Computed values

* AsCaPSrZn in Cmc21, orthorhombic: r2SCAN meta-GGA B/G 1.49, vl 4.90 km s⁻¹, sound velocity vT (shear mode) 2.92 km s⁻¹, Debye-averaged speed of sound 3.23 km s⁻¹, Debye temperature TD 333 K, κ_min 0.72 W/m-K
* lanthanum yttrium sulfide in P21/m, monoclinic: r2SCAN+rVV10 B/G 2.09, vl 5.31 km s⁻¹, sound velocity vT (shear mode) 2.87 km s⁻¹, Debye-averaged speed of sound 3.21 km s⁻¹, Debye temperature TD 327 K, κ_min 0.72 W/m-K
* NiPt3O8 in R-3m: r2SCAN+rVV10 B/G 1.77, vl 4.09 km s⁻¹, sound velocity vT (shear mode) 2.32 km s⁻¹, Debye-averaged speed of sound 2.58 km s⁻¹, Debye temperature TD 342 K, κ_min 0.96 W/m-K
* IrSr2Zn6 in P-3m1, trigonal: r2SCAN meta-GGA (remark: metallic, and in good metals electrons carry most of the heat) B/G 2.24, vl 3.51 km s⁻¹, sound velocity vT (shear mode) 1.86 km s⁻¹, Debye-averaged speed of sound 2.07 km s⁻¹, Debye temperature TD 230 K, κ_min 0.56 W/m-K
* cesium gadolinium sulfate in P-3, trigonal: r2SCAN meta-GGA B/G 1.04, vl 2.90 km s⁻¹, sound velocity vT (shear mode) 1.88 km s⁻¹, Debye-averaged speed of sound 2.06 km s⁻¹, Debye temperature TD 233 K, κ_min 0.54 W/m-K
* Al3CuMn2 in Cmmm, orthorhombic: r2SCAN meta-GGA (remark: metallic, and in good metals electrons carry most of the heat) B/G 1.39, vl 6.41 km s⁻¹, sound velocity vT (shear mode) 3.88 km s⁻¹, Debye-averaged speed of sound 4.29 km s⁻¹, Debye temperature TD 536 K, κ_min 1.4 W/m-K
* Ge2Mn2Sm in I4/mmm, tetragonal: r2SCAN meta-GGA (remark: metallic, and in good metals electrons carry most of the heat) B/G 1.54, vl 4.66 km s⁻¹, sound velocity vT (shear mode) 2.75 km s⁻¹, Debye-averaged speed of sound 3.04 km s⁻¹, Debye temperature TD 342 K, κ_min 0.80 W/m-K
* F6PdSr in R-3m, rhombohedral: r2SCAN meta-GGA B/G 2.61, vl 4.50 km s⁻¹, sound velocity vT (shear mode) 2.27 km s⁻¹, Debye-averaged speed of sound 2.54 km s⁻¹, Debye temperature TD 321 K, κ_min 0.91 W/m-K
* In2Ni2Sc in P-3m1, trigonal: r2SCAN meta-GGA (remark: metallic, and in good metals electrons carry most of the heat) B/G 1.98, vl 4.93 km s⁻¹, sound velocity vT (shear mode) 2.71 km s⁻¹, Debye-averaged speed of sound 3.02 km s⁻¹, Debye temperature TD 346 K, κ_min 0.85 W/m-K
* C10H8Br2Fe in P21, monoclinic: r2SCAN+rVV10 B/G 1.77, vl 2.91 km s⁻¹, sound velocity vT (shear mode) 1.65 km s⁻¹, Debye-averaged speed of sound 1.84 km s⁻¹, Debye temperature TD 244 K, κ_min 0.69 W/m-K
* AgBiLaO in P4/nmm, tetragonal: r2SCAN meta-GGA (remark: metallic, and in good metals electrons carry most of the heat) B/G 2.75, vl 3.32 km s⁻¹, sound velocity vT (shear mode) 1.64 km s⁻¹, Debye-averaged speed of sound 1.84 km s⁻¹, Debye temperature TD 191 K, κ_min 0.45 W/m-K
* IrMn5 in C2/m, monoclinic: r2SCAN meta-GGA (remark: metallic, and in good metals electrons carry most of the heat) B/G 1.61, vl 4.59 km s⁻¹, sound velocity vT (shear mode) 2.68 km s⁻¹, Debye-averaged speed of sound 2.97 km s⁻¹, Debye temperature TD 365 K, κ_min 0.94 W/m-K
* Sc2RuAg in Fm-3m: r2SCAN meta-GGA (remark: metallic, and in good metals electrons carry most of the heat) B/G 2.98, vl 5.03 km s⁻¹, sound velocity vT (shear mode) 2.42 km s⁻¹, Debye-averaged speed of sound 2.72 km s⁻¹, Debye temperature TD 310 K, κ_min 0.80 W/m-K
* YAuO3 in P21/m: r2SCAN meta-GGA B/G 2.04, vl 4.87 km s⁻¹, sound velocity vT (shear mode) 2.65 km s⁻¹, Debye-averaged speed of sound 2.96 km s⁻¹, Debye temperature TD 377 K, κ_min 1.0 W/m-K
* Ca(HSeO4)2·H2O in P21/c, monoclinic: r2SCAN+rVV10 B/G 1.62, vl 4.58 km s⁻¹, sound velocity vT (shear mode) 2.66 km s⁻¹, Debye-averaged speed of sound 2.96 km s⁻¹, Debye temperature TD 398 K, κ_min 1.1 W/m-K
* Ag5LaY4 in P4/mmm, tetragonal: r2SCAN meta-GGA (remark: metallic, and in good metals electrons carry most of the heat) B/G 2.49, vl 3.87 km s⁻¹, sound velocity vT (shear mode) 1.98 km s⁻¹, Debye-averaged speed of sound 2.22 km s⁻¹, Debye temperature TD 227 K, κ_min 0.52 W/m-K